Calculated properties

With r2SCAN meta-GGA, we obtain for Ti2Al3C4 (P63/mmc) a modulus of rigidity (G) of 156 GPa and an E of 374 GPa. Calculations on tetragonal VMnRu₂ (P4/mmm, tetragonal) with r2SCAN meta-GGA yield a modulus of rigidity (G) of 123 GPa, an E of 314 GPa, a negative ratio of transverse to axial strain of 0.28, a density of 9.56 g/cm³, a bulk modulus (K) of 240 GPa and an elastic anisotropy index Aᵁ of 0.27. Calculations on Zr3Mn4Ge4 (Immm) with r2SCAN meta-GGA yield a modulus of rigidity (G) of 75.9 GPa, an E of 185 GPa, a negative ratio of transverse to axial strain of 0.22, a density of 7.10 g/cm³, a bulk modulus (K) of 109 GPa and an elastic anisotropy index Aᵁ of 0.31. Calculations on hexagonal Ti₆AlBi₂ (P6̄2m, hexagonal) with r2SCAN meta-GGA yield a modulus of rigidity (G) of 54.8 GPa, an E of 140 GPa, a negative ratio of transverse to axial strain of 0.28, a density of 7.04 g/cm³, a bulk modulus (K) of 105 GPa and an elastic anisotropy index Aᵁ of 0.05.